First-principles data

formula, symmetry, functional, result
LiBe3O2(BO3), #4, r²SCAN, unit cell volume (20 atoms) 147.8 Å³
ordered In0.5Al0.5Se0.75Te0.25, #6, rev-vdW-DF2, unit cell volume (8 atoms) 230.4 Å³; volume per atom 28.80 Å³
AgMgBO3, #2, r²SCAN, unit cell volume 132.1 Å³; number of formula units Z 2
gamma-GaSe, R3m, optB86b-vdW, unit cell volume (hexagonal axes) 298.9 Å³; number of atoms in the cell 12
Mg2InN, #194, r²SCAN, unit cell volume (Z = 2) 136.0 Å³; volume per atom 17.00 Å³
ZrTa2Fe3, #123, r²SCAN, unit cell volume (Z = 1) 89.70 Å³; volume per atom 14.95 Å³
AlB2P2Sb, #156, PBE+D3(BJ), unit cell volume 99.41 Å³; number of atoms in the cell 6; volume per atom 16.57 Å³
blue gold (AuIn2), -, HSE06, unit cell volume 285.9 Å³; number of formula units Z 4; volume per atom 23.83 Å³
NaIn, R-3m, MACE-MPA-0 (machine-learned potential), "unit cell volume (hexagonal axes, 6 atoms) 168.8 Å³"
ScHfC2, #166, r²SCAN, unit cell volume (hexagonal axes) 151.6 Å³; number of atoms in the cell 12
Fe5Ti3O12, P1, r²SCAN, unit cell volume (20 atoms) 205.0 Å³
SrCuBi, #194, optB88-vdW, unit cell volume (Z = 2) 167.7 Å³; volume per atom 27.94 Å³
ordered Cd0.5Hg0.25Mg0.25S, #25, HSE06, unit cell volume 198.8 Å³; number of atoms in the cell 8
BaAs2, #191, PET-MAD-S 1.6 (machine-learned potential), unit cell volume 85.88 Å³; number of atoms in the cell 3; volume per atom 28.63 Å³
In3AlSb4, Amm2, PET-OMAD-S (machine-learned potential), unit cell volume (16 atoms) 529.4 Å³
U4Rh2C3, #123, PBE, unit cell volume (Z = 1) 145.3 Å³